Simulation summary

BiPo₂Tl [#166] was studied in r²SCAN, where its bandgap (r2SCAN, SOC not included) equals 0.11 eV.